First-principles data

DFT-r2SCAN gives Au2 Mg1 Zr1 (No. 123) a mean Bader charge (Mg) of 1.60 e, a mean Bader charge (Zr) of 1.56 e and a mean Bader charge (Au) of -1.58 e.
r²SCAN+U gives Fe1 H1 Li2 O8 P2 (No. 4) a formation energy of -2.30 eV per atom.